First-principles data

compound; space group; system; method; B_0 [GPa]
Ho(TeO3)Cl; Pnma; -; r2SCAN meta-GGA; 45
Ca3LaRhO6; R-3c; -; r2SCAN meta-GGA; 120
Sr3Cr2ZrO9; C2; -; r2SCAN+U; 175
Cd2CP2O6Cl2·5H2O; P-1; -; r2SCAN+rVV10; 29
Ho2InGe2; P4/mbm; -; r2SCAN meta-GGA; 75
SrPtSnSiGe; P4mm; 1 + 1 superlattice; PET-OMAD-S (machine-learned potential); 81
LiNaNb2O6; Pmm2; -; DFT (PBEsol); 130
Sr3Ag6Cd5; Immm; -; r2SCAN meta-GGA; 52
K3SnTe3; P21/c; -; r2SCAN+rVV10; 16
CsNa5Bi2; P3m1; -; PET-MAD-S 1.6 (machine-learned potential); 12
Cu2Ta3S6; Cmc21; -; r2SCAN meta-GGA; 106
Cs2Cu2SnO4; C2/c; -; r2SCAN meta-GGA; 21